Simulation summary

DFT (r2SCAN) gives MoCrGaC (space group P-3m1) a volume of the unit cell of 96.32 Å³, a number of atoms in the cell of 8 and a volume per atom of 12.04 Å³.